Calculated properties

With PET-MAD-S 1.6 (machine-learned potential), we obtain for rhombohedral Mg4RhPd2Au (R-3m, rhombohedral) a unit cell volume (hexagonal axes) of 378.6 Å³ and a number of atoms in the cell of 24.
Calculations on rhombohedral Ca2H3Br (R-3m, rhombohedral) with r2SCAN+rVV10 yield a cell volume (hexagonal axes) of 279.7 Å³ and a number of formula units Z of 3.
With MACE-MPA-0 (machine-learned potential), we obtain for tetragonal PbZnTe2 (P-4m2, tetragonal) a unit cell volume (4 atoms) of 153.7 Å³.
Calculations on hexagonal CrOs3 (P6_3/mmc, hexagonal) with DFT (r2SCAN) yield a cell volume (Z = 2) of 108.2 Å³ and a volume per atom of 13.52 Å³.
Calculations on rhombohedral Ba2EuV2O8 (R-3m, rhombohedral) with DFT (r2SCAN) yield a cell volume (hexagonal axes) of 596.7 Å³, a number of formula units Z of 3 and a volume per atom of 15.30 Å³.
Calculations on rhombohedral Si2CGe (R3m, rhombohedral) with PET-OMat-S (machine-learned potential) yield a unit cell volume (hexagonal axes) of 184.0 Å³ and a number of atoms in the cell of 12.
With DFT (r2SCAN), we obtain for tetragonal Zr4TaN4 (I4/m, tetragonal) a unit cell volume of 232.9 Å³, a number of formula units Z of 2 and a volume per atom of 12.94 Å³.
Calculations on monoclinic Pt2O2SeS (Pm, monoclinic) with rVV10 yield a unit cell volume of 92.05 Å³ and a number of formula units Z of 1.
With DFT (r2SCAN), we obtain for cubic zirconium monophosphide (ZrP) (Fm-3m, cubic) a unit cell volume (Z = 4) of 148.0 Å³.
With DFT (r2SCAN), we obtain for tetragonal MgPt2Cu (P4/mmm, tetragonal) a unit cell volume (Z = 1) of 57.40 Å³ and a volume per atom of 14.35 Å³.
With DFT (LDA), we obtain for cubic Ni3ZnSi (Pm-3m, cubic) a unit-cell volume (5 atoms) of 68.21 Å³.
Calculations on orthorhombic Sr2HfZrO6 (Amm2, orthorhombic) with DFT (PBE) yield a unit cell volume of 288.0 Å³, a number of atoms in the cell of 20 and a volume per atom of 14.40 Å³.